DFT (r2SCAN) gives Ce$_3$Tl$_5$ [Cmcm] a DOS at E$_F$ with SOC of 0.72 per eV per atom. DFT (r2SCAN) gives Y3Zn11 [Immm] a stiffness matrix element C$_{44}$ of 55.9 GPa, a stiffness matrix element C$_{55}$ of 40.2 GPa and a stiffness matrix element C$_{66}$ of 59.0 GPa. DFT (r2SCAN) gives CsNa2RhCl6 [R-3] (at 4 GPa) a minimum optical phonon frequency ω$_{min}$ at the Γ point (imaginary modes negative) of 55.09 1/cm, a one-third of the trace of the high-frequency dielectric tensor of 3.063, a n$_{avg}$ (long-wavelength limit, mean over directions) of 1.750 and a birefringence Δn (n$_e$ − n$_o$) of -0.062. DFT-LDA gives MoN$_2$F$_4$ [P-1] (-1.6% [100] uniaxial strain) a total magnetic moment per atom of 0.3 μB per atom. DFT (r2SCAN) predicts that niobium digermanide [I4/mmm] (lattice fixed to that of VGe$_2$) has a minimum optical phonon frequency ω$_{min}$ at the Γ point (imaginary modes negative) of 202.3 1/cm. r²SCAN+rVV10 predicts that 6H-cadmium(II) iodide [P-3m1] has a cadmium phonon band centre of 83 1/cm and an iodine phonon band centre of 78 1/cm. r²SCAN and r²SCAN+rVV10 predicts that Mg$_3$In$_2$Se$_6$ [R3] has a maximum Pockels coefficient r$_{max}$ of 2.87 pm/V, a maximum n³r of 35.0 pm/V and a highest n³r normalized by the relative permittivity in the field direction of 3.94 pm/V. DFT (r2SCAN) predicts that BiInO$_4$(110) [P2/c] (2 O termination above BiIn, from the bulk band edges) has a surface electron affinity of 7.3 eV. DFT (PBEsol) predicts that Sc3SbGa4O12 [P2] has a harmonic mean of the directional hole effective masses of 1.712 m_e, a polycrystalline shear modulus in the Voigt-Reuss-Hill approximation of 53.96 GPa, a Young's modulus (Voigt–Reuss–Hill average) of 140.1 GPa, a max. Γ phonon freq. (computed cell) of 753.2 1/cm, a ν$_H$ of 0.298 and a polycrystalline P-wave velocity of 6.087 km s⁻¹. r²SCAN+rVV10 gives SiPF [P3m1] a band gap pressure coefficient of -23.1 meV/GPa, a calculated band gap volume deformation potential of 0.48 eV, a calculated rate of change of the minimum vertical gap with the natural logarithm of volume of -0.17 eV and a hydrostatic bulk modulus of 20.8 GPa. DFT (r2SCAN) gives CoAl3 [C2/m] a formation energy of -0.4 eV/atom. Experimentally, CoAl3 (phase not stated) has a formation enthalpy of -36.4 kcal/mol, or -0.395 eV/atom (298 K). DFT (r2SCAN) gives Sc$_2$Cu$_2$Zn$_{15}$ [R-3m] a perceptual lightness L* of 77, a color coordinate a* of 2, a yellowness (b*) of -3 and a CIELAB chroma of 4.